Task: estimate the r²SCAN+U result for rhombohedral Li₈NpO₆ (space group No. 148).
Answer: site moments (Np) 2.61 μB

Q: What does DFT (r2SCAN) give for the C–Ge complex (C_{Si}–Ge_{Si}) in β-silicon nitride?
A: The transition level above valence band (+1/0) is 0.09 eV, the transition level above valence band (0/-1) is 3.37 eV and the transition level above valence band (-1/-2) is 3.61 eV.

Task: estimate the DFT (r2SCAN) result for tetragonal In₂Ir₃Ta (space group No. 123).
Answer: mean Bader basin volume (Ta) 12.3 Å³, mean Bader basin volume (Ir) 19.5 Å³ and mean Bader basin volume (In) 14.1 Å³

Task: estimate the DFT (r2SCAN) result for orthorhombic In₃Pt₂Sr (space group No. 63).
Answer: nearest neighbours (Pt–In) 2.72 Å and nearest neighbours (Sr–Pt) 3.38 Å

Task: estimate the DFT (r2SCAN) result for an Al substitutional on Mg (Al_{Mg}) in tetragonal ordered Mg₀.₂Cd₀.₄Hg₀.₄S (space group No. 119) (1 of 5 replaced).
Answer: substitution energy 1.12 eV

Q: What does rev-vdW-DF2 give for Sn3Ge2CPb2 (space group R3m)?
A: The volume is 29.8 Å³/atom.

Q: What does r²SCAN+rVV10 give for orthorhombic As₂Ba₅OS (space group No. 36)?
A: The elastic constant (C11) is 73.9 GPa, the elastic constant (C12) is 29.3 GPa, the elastic constant (C13) is 26.4 GPa, the elastic constant (C22) is 44.4 GPa, the elastic constant (C23) is 26.0 GPa and the elastic constant (C33) is 35.3 GPa.

Task: estimate the hybrid DFT (HSE06) result for tetragonal CoO₆PtSb (space group No. 102).
Answer: calculated least direct gap 2.23 eV and calculated band gap with spin-orbit coupling 2.19 eV

Q: What does DFT (r2SCAN) give for orthorhombic AsAuY₂ (space group No. 63)?
A: The bulk modulus is 84 GPa.

Q: What does DFT (r2SCAN) give for La3Ga2Si3 (space group Cmcm)?
A: The states at the Fermi level per eV per atom of its element (La 5d) is 0.63, the states at the Fermi level per eV per atom of its element (La 4f) is 0.087, the states at the Fermi level per eV per atom of its element (Ga 4s) is 0.050, the states at the Fermi level per eV per atom of its element (Ga 4p) is 0.21 and the states at the Fermi level per eV per atom of its element (Si 3p) is 0.19.

Q: What does r²SCAN with HSE06 band edges give for interstitial H (Hᵢ) in layered perovskite Ca₃O₇Ti₂ (defect formation energy minimized over growth conditions)?
A: The formation energy with Fermi level at valence band top (charge +1) is -1.98 eV and the formation energy with Fermi level at valence band top (charge -1) is 5.54 eV.

Q: What does hybrid DFT (HSE06) give for rhombohedral ordered Sc₀.₄In₀.₄Al₀.₂N (space group No. 160)?
A: The calculated smallest direct gap is 3.395 eV.

Q: What does r²SCAN+U and HSE06 give for rhombohedral MgMn₃O₇ (space group No. 148)?
A: The highest polar longitudinal frequency is 748 cm-1.

Task: estimate the GW (G₀W₀@r²SCAN) result for Li(NH3)I (space group Cmc21).
Answer: calculated least direct gap 6.83 eV, quasiparticle weight at valence top 0.82, quasiparticle weight at conduction bottom 0.86, calculated band gap with spin-orbit coupling 6.54 eV and calculated least direct gap with spin-orbit coupling 6.54 eV

Task: estimate the DFT (r2SCAN) result for orthorhombic Ca₂F₈InNa (space group No. 47).
Answer: energy of formation -3.54 eV/atom

Q: What does vdW-DF-cx give for tetragonal RuS₄Sr₂ (space group No. 139)?
A: The calculated band gap is 0.00 eV.

Q: What does hybrid DFT (HSE06) give for Tb on the Ta site (Tb_{Ta}) in monoclinic terbium tantalate (TbTaO₄) (space group No. 15) (remark: further charges may be stable; 4f levels left out)?
A: The transition level above valence band (0/-1) is 0.75 eV, the transition level below conduction band (0/-1) is 4.96 eV, the transition level above valence band (-1/-2) is 1.30 eV and the transition level below conduction band (-1/-2) is 4.40 eV.

Q: What does DFT (r2SCAN) give for monoclinic BS₃Y (space group No. 14)?
A: The highest phonon frequency is 901 cm-1, the highest longitudinal phonon frequency at gamma is 901 cm-1, the mean phonon frequency is 308 cm-1, the Debye temperature of the mean phonon frequency is 590 K, the widest phonon gap is 340 cm-1 and the zero point energy is 57.2 meV/atom.

Task: estimate the DFT (r2SCAN) result for tetragonal F₈Li₂NpPu (space group No. 82).
Answer: energy of formation -3.81 eV/atom

Q: What does r²SCAN+rVV10 give for P63/mmc Zr(0001) on P42/ncm AuBr(001)?
A: The shortest distance across is 2.70 Å and the interface dipole is -1.03 eV.

Task: estimate the r²SCAN with HSE06 band edges result for an O substitutional on F (O_{F}) in orthorhombic barium magnesium fluoride (BaMgF₄) (space group No. 36) (at (0, 0.48, 0.35) on Wyckoff site 4a, growth optimized to form this defect).
Answer: formation energy with Fermi level in mid gap 1.39 eV

Task: estimate the DFT (r2SCAN) result for tetragonal Cu₂HgO₄ (space group No. 88).
Answer: nearest neighbours (Cu–O) 1.83 Å and nearest neighbours (Hg–O) 2.41 Å

Task: estimate the r²SCAN+rVV10 result for hexagonal AgCaSb (space group No. 194).
Answer: interband onset 0.83 eV, sunlight absorbed by an opaque piece 54 %, daylight through a 10 nm film 16 %, width of hyperbolic range 0.00 eV and mean interband ε2 from 800 to 2500 nm 1.8

Task: estimate the DFT (r2SCAN) result for cubic NPd₂Zr₄ (space group No. 227).
Answer: phonon-limited resistivity at 300 K 150.0 μΩ cm